At the r2SCAN level, Ag10Ge4O13 (space group P-1, triclinic) shows an effective mass of electrons at an angle of 7° to [011] of 0.38 mₑ, an effective mass of electrons at an angle of 22° to [101] of 0.41 mₑ and an effective mass of electrons at an angle of 4° to [110] of 0.48 mₑ.

According to r2SCAN, the (001) surface of YCoAl2 (space group Cmcm, orthorhombic) (film thickness 7.0 Å) has a vacuum work function of 4.01 eV.

According to r2SCAN, NaInGe2O6 pyroxene has an abs(C_Q) for In of 53.8 MHz, a highest ν_NQR(In) of 8.87 MHz, a principal EFG component V_zz at the Ge site of -7.59 ×10²¹ V/m², a germanium electric field gradient (EFG) asymmetry parameter of 0.19, an abs(C_Q) for Ge of 36.0 MHz and a highest ν_NQR(Ge) of 5.98 MHz.

At the r2SCAN level, the (10-10) surface of Er2O2Se (space group P-3m1) (ending in half a plane of Se over ErO) (remark: 4f levels left out) shows a theoretical band gap energy at the crystal face of 2.55 eV.